Calculated properties

formula & symmetry & functional & magnetic moment [μB/formula unit] \\
\hline
K3Cu2RhF9 & C2/m & r²SCAN+U & 1.00 \\